Calculated properties

Formula; Space group; Case; Theory; Defect luminescence FWHM at 300 K [eV]; Huang-Rhys factor of the defect
alpha-As4S4; -; Sn on the As site (Sn_{As}); the study of a defect (r2SCAN+rVV10, along one configuration coordinate); 0.23; 9.3
wurtzite AlN; P63mc; Be on Al's site; the study of a defect (r2SCAN, along one configuration coordinate); 0.69; 17.6
Cd4ZnS5; R3m; K on Cd's site; the study of a defect (r2SCAN, along one configuration coordinate); 0.33; 15.2
cinnabar (HgS); P3221; As on S's site; the study of a defect (r2SCAN+rVV10, along one configuration coordinate); 0.32; 20.7